Crystal; Symmetry; Functional; Unscreened plasma frequency [eV]; Root-mean-square Fermi velocity [×10⁵ m/s]; ρ_0λ product [×10⁻¹⁶ Ω m²]; Lowest plasma frequency ω_p [eV]; ω_p,max [eV]; Figure of merit ρλ along the optimal transport axis [×10⁻¹⁶ Ω m²]
Ba2CaAg3Sn4; P-4m2; r²SCAN; 3.25; 4.26; 22.0; 1.81; 3.77; 16.9
SrPt4Ge2; P4_2/mnm; r²SCAN; 3.75; 4.80; 18.4; 2.76; 5.20; 10.8
Yb4As2O; I4/mmm; r²SCAN; 0.76; 1.94; 184; 0.50; 0.86; 150
Sr2PdZn5; Cmcm; r²SCAN; 3.55; 4.58; 20.2; 3.12; 4.01; 16.8